Simulation summary

compound & symmetry & theory & result \\
\hline
CsCoO2 & Fd-3m & DFT (r2SCAN) & volume per atom 18.5 Å^3/atom \\
Y2ZrH9 & R-3m & a learned potential, on a structure that the potential relaxed and DFT didn't & MLIP-relaxed volume (no DFT relaxation) 8.51 Å^3/atom; MLIP formation energy (MLIP-relaxed structure, no DFT relaxation) -0.447 eV atom⁻¹; MLP-predicted formation energy with respect to competing phases for a structure relaxed by the MLP only, without DFT 161 meV atom⁻¹ \\